DFT results

Task: estimate the GGA-PBEsol result for AgIr2Ru [#156].
Answer: cell volume V (Z = 1) 58.08 Å³